Formula; Symmetry; Theory; N(E) within ~0.2 eV of EF [states/eV per atom]
rhombohedral PdCo₃GeSi₃; R3, #146; r²SCAN; 0.423